Calculated properties

HSE predicts that Lu3LaO6 (Pmn21, #31) (+1% biaxial strain in the (100) plane) has a theoretical band gap of 3.90 eV.